Calculated properties

| compound | space group | theory | result |
|---|---|---|---|
| Tl₂SnF₆ | Fm3̄m | r2SCAN+U | unit cell volume (Z = 4) 654.1 Å³ |
| ordered In₀.₂₅Al₀.₇₅N | Cm | DFT-r2SCAN | unit cell volume 185.6 Å³; number of atoms in the cell 16; volume per atom 11.60 Å³ |
| Bi₂CuVO₇ | P1̄ | DFT-r2SCAN | conventional cell volume (Z = 2) 299.6 Å³ |
| half-Heusler LiCdSb | - | DFT-r2SCAN | unit cell volume 292.0 Å³; number of atoms in the cell 12 |
| Al₂NP | P6̄m2 | rev-vdW-DF2 | cell volume 66.47 Å³; number of formula units Z 1; volume per atom 16.62 Å³ |
| HgIn | R-3m | MS2 | cell volume (hexagonal axes) 144.8 Å³; number of atoms in the cell 6 |
| C10H8ClNO2S | P-1 | rVV10 | unit cell volume (Z = 2) 517.9 Å³ |
| Rh₃F₄ | R3̄ | DFT-r2SCAN | unit cell volume (hexagonal axes) 870.7 Å³; number of formula units Z 9 |
| Hf₃Se₂Br₆ | P2/m | rev-vdW-DF2 | volume of the unit cell 301.4 Å³; number of formula units Z 1; volume per atom 27.40 Å³ |
| Ba₃MoO₆ | Fm3̄m | DFT-PBE | unit-cell volume (40 atoms) 703.2 Å³ |
| YNi₂Ga | P6₃/mmc | DFT-PBEsol | volume of the conventional unit cell (8 atoms) 127.0 Å³ |
| L12 TiIr₃ | Pm3̄m | DFT-PBE | unit-cell volume (Z = 1) 58.16 Å³ |